First-principles data

Compound	Space group	Theory	Result
PtBr2	Pnnm	rev-vdW-DF2	unit cell volume 160.0 Å³; number of atoms in the cell 6
Na3Ag2Br5	I4/mmm	r2SCAN+rVV10	unit cell volume 492.6 Å³; number of atoms in the cell 20; volume per atom 24.63 Å³
Ta2V2GeSi	P4mm	optB88-vdW	volume of the conventional unit cell (6 atoms) 90.77 Å³
HgAsSb	P3m1	DFT (PBEsol)	volume of the unit cell (3 atoms) 74.48 Å³; volume per atom 24.83 Å³
ZnV3O(PO4)3	P21/m	r2SCAN+U	unit cell volume 466.0 Å³; number of atoms in the cell 40; volume per atom 11.65 Å³
Ti2VC2	C2/m	r2SCAN meta-GGA	unit cell volume (Z = 4) 230.2 Å³
Ra9Sn4O16(O2)	P4/m	r2SCAN meta-GGA	cell volume V (62 atoms) 1086 Å³
Nb8Ni	I4/mmm	HSE06 hybrid DFT	unit cell volume 306.9 Å³; number of formula units Z 2; volume per atom 17.05 Å³
Sn2GeS3Se3	P3m1	PET-OMat-S+D3(BJ) (machine-learned potential)	unit cell volume 207.3 Å³; number of formula units Z 1
Sr2STe	R-3m	DFT (PBEsol)	unit cell volume (hexagonal axes, 12 atoms) 373.8 Å³; volume per atom 31.15 Å³
KNaNpCl6	Cm	MACE-MPA-0 (machine-learned potential)	unit cell volume (Z = 2) 613.7 Å³; volume per atom 34.09 Å³
SiO2	P6222	DFT-LDA	cell volume 122.7 Å³; number of atoms in the cell 9
NaHSe	Ama2	optB88-vdW	unit-cell volume (12 atoms) 267.1 Å³
TiOCl	Pmmn	LAK	cell volume V (6 atoms) 104.6 Å³
BaSrHg4	F-43m	PET-OMAD-S (machine-learned potential)	conventional cell volume (24 atoms) 663.1 Å³; volume per atom 27.63 Å³
PrNiZn	P-62m	r2SCAN meta-GGA	unit cell volume 173.3 Å³; number of formula units Z 3; volume per atom 19.26 Å³